Computed values

| formula | space group | system | method | remark | result |
|---|---|---|---|---|---|
| Ba2Cu2S3 | C2/m, No. 12 | p-type carriers | r2SCAN with spin–orbit coupling | The undoped crystal's own electrons and holes change the coefficient by 10 μV/K or more up to 10¹⁸ per cm³ at 600 K and up to 10¹⁹ at 900 K, and the second set's often at heavier doping and lower temperature too. Those values, of which some even have their sign reversed, hang on the gap, and on giving electrons and holes the same relaxation time. r2SCAN usually makes a gap too narrow. HSE06 gives these bands a gap of 1.49 eV | peak thermoelectric power factor per relaxation time at 300 K for a thermopower magnitude of 100 μV/K or more 8.8 ×10¹⁰ W/(m K² s) |
| Ba3Ga2Ge4O14 | P321, No. 150 | n-type conduction | HSE06 with spin–orbit coupling | - | (S²σ/τ)_max at T = 300 K 2.5 ×10¹⁰ W/(m K² s); (S²σ/τ)_max at T = 600 K 6.9 ×10¹⁰ W/(m K² s); (S²σ/τ)_max at T = 900 K 13 ×10¹⁰ W/(m K² s) |
| ordered W0.5Mo0.5Se2 | Cmm2, No. 35 | n-type conduction | HSE06 with spin–orbit coupling | - | peak thermoelectric power factor per relaxation time at 300 K for a thermopower magnitude of 100 μV/K or more 16 ×10¹⁰ W/(m K² s) |
| CaCuTeF | P4/nmm, No. 129 | p-type carriers | r2SCAN with spin–orbit coupling | - | (S²σ/τ)_max at T = 300 K 11 ×10¹⁰ W/(m K² s); (S²σ/τ)_max at T = 600 K 31 ×10¹⁰ W/(m K² s); (S²σ/τ)_max at T = 900 K 50 ×10¹⁰ W/(m K² s) |
| half-Heusler DyNiBi | - | n-type conduction | r2SCAN with spin–orbit coupling | The undoped crystal's own electrons and holes change the coefficient by 10 μV/K or more up to 10¹⁸ per cm³ at 300 K, up to 10¹⁹ at 600 K and up to 10²⁰ at 900 K, and the second set's often at heavier doping and lower temperature too. Those values hang on the gap, and on giving electrons and holes the same relaxation time. In the DFT code and without spin-orbit coupling, HSE06 gives these bands a gap of 0.31 eV | (S²σ/τ)_max at T = 300 K 23 ×10¹⁰ W/(m K² s); (S²σ/τ)_max at T = 600 K 56 ×10¹⁰ W/(m K² s); (S²σ/τ)_max at T = 900 K 95 ×10¹⁰ W/(m K² s) |
| AgCuGa2O4 | P-6m2, No. 187 | n-type conduction | r2SCAN with spin–orbit coupling | The undoped crystal's own electrons and holes change the coefficient by 10 μV/K or more up to 10¹⁸ per cm³ at 600 K and up to 10¹⁹ at 900 K, and the second set's often at heavier doping and lower temperature too. Those values hang on the gap, and on giving electrons and holes the same relaxation time. r2SCAN usually makes a gap too narrow. HSE06 gives these bands a gap of 1.64 eV | (S²σ/τ)_max at T = 300 K 2.9 ×10¹⁰ W/(m K² s); (S²σ/τ)_max at T = 600 K 7.7 ×10¹⁰ W/(m K² s); (S²σ/τ)_max at T = 900 K 12 ×10¹⁰ W/(m K² s) |
| YbMgSn | P-62m, No. 189 | n-type conduction | r2SCAN with spin–orbit coupling | The undoped crystal's own electrons and holes change the coefficient by 10 μV/K or more up to 10²⁰ per cm³ at 300 K, up to 10²¹ at 600 K and up to 10²¹ at 900 K, and the second set's often at heavier doping and lower temperature too. Those values hang on the overlap, and on giving electrons and holes the same relaxation time. r2SCAN can close a real gap | (S²σ/τ)_max at T = 300 K 42 ×10¹⁰ W/(m K² s); (S²σ/τ)_max at T = 600 K 86 ×10¹⁰ W/(m K² s); (S²σ/τ)_max at T = 900 K 82 ×10¹⁰ W/(m K² s) |
| SrPdF4 | I4/mcm, No. 140 | p-type carriers | HSE06 with spin–orbit coupling | The holes are so heavy that they may hop rather than move in bands, which the calculation assumes | (S²σ/τ)_max at T = 300 K 6.5 ×10¹⁰ W/(m K² s); (S²σ/τ)_max at T = 600 K 4.4 ×10¹⁰ W/(m K² s); (S²σ/τ)_max at T = 900 K 3.1 ×10¹⁰ W/(m K² s) |
| Sm2(CN2)3 | C2/m, No. 12 | p-type carriers | DFT-HSE06 | - | (S²σ/τ)_max at T = 300 K 9.9 ×10¹⁰ W/(m K² s); (S²σ/τ)_max at T = 600 K 20 ×10¹⁰ W/(m K² s); (S²σ/τ)_max at T = 900 K 26 ×10¹⁰ W/(m K² s) |
| keutschite (AgCu2AsS4) | - | p-type carriers | HSE06 with spin–orbit coupling | - | peak thermoelectric power factor per relaxation time at 300 K for a thermopower magnitude of 100 μV/K or more 12 ×10¹⁰ W/(m K² s) |
| La2O2(SO4) | C2/c | electrons | r2SCAN with spin–orbit coupling | - | (S²σ/τ)_max at T = 300 K 6.2 ×10¹⁰ W/(m K² s); (S²σ/τ)_max at T = 600 K 11 ×10¹⁰ W/(m K² s); (S²σ/τ)_max at T = 900 K 12 ×10¹⁰ W/(m K² s) |
| ordered Mg0.5Cd0.5Te | I-42d, No. 122 | n-type conduction | r2SCAN with spin–orbit coupling | - | (S²σ/τ)_max at T = 300 K 1.6 ×10¹⁰ W/(m K² s); (S²σ/τ)_max at T = 600 K 4.3 ×10¹⁰ W/(m K² s); (S²σ/τ)_max at T = 900 K 8.7 ×10¹⁰ W/(m K² s) |
| tetragonal LiErO2 | - | p-type carriers | r2SCAN with spin–orbit coupling | - | (S²σ/τ)_max at T = 300 K 59 ×10¹⁰ W/(m K² s); (S²σ/τ)_max at T = 600 K 110 ×10¹⁰ W/(m K² s); (S²σ/τ)_max at T = 900 K 130 ×10¹⁰ W/(m K² s) |
| Y2Cu2O2TeSe | P4mm, No. 99 | p-type carriers | r2SCAN with spin–orbit coupling | - | peak thermoelectric power factor per relaxation time at 300 K for a thermopower magnitude of 100 μV/K or more 20 ×10¹⁰ W/(m K² s) |
| Tb2MgGe2 | P4/mbm, No. 127 | p-type carriers | r2SCAN with spin–orbit coupling | The undoped crystal's own electrons and holes change the coefficient by 10 μV/K or more up to 10²¹ per cm³ at 300 K, up to 10²¹ at 600 K and up to 10²¹ at 900 K, and the second set's often at heavier doping and lower temperature too. Those values hang on the overlap, and on giving electrons and holes the same relaxation time. r2SCAN can close a real gap. In the DFT code and without spin-orbit coupling, HSE06 gives these bands no gap | (S²σ/τ)_max at T = 300 K 0.11 ×10¹⁰ W/(m K² s); (S²σ/τ)_max at T = 600 K 0.28 ×10¹⁰ W/(m K² s); (S²σ/τ)_max at T = 900 K 0.59 ×10¹⁰ W/(m K² s) |
| K2C2O4·H2O | C2/c, No. 15 | n-type conduction | r2SCAN with spin–orbit coupling | The electrons are so heavy that they may hop rather than move in bands, which the calculation assumes | (S²σ/τ)_max at T = 300 K 9.8 ×10¹⁰ W/(m K² s); (S²σ/τ)_max at T = 900 K 8.6 ×10¹⁰ W/(m K² s) |